Simulation summary

1. Rh2SnTi in I4/mmm: r2SCAN heat of formation -0.78 eV per atom
2. Al7Ba3Pd4 in C2/m: r2SCAN heat of formation -0.58 eV per atom
3. C9H14N3O10S3Sm in P-1: r2SCAN+rVV10 heat of formation -0.80 eV per atom
4. ScZnZr in P4/nmm: PBEsol heat of formation -0.21 eV per atom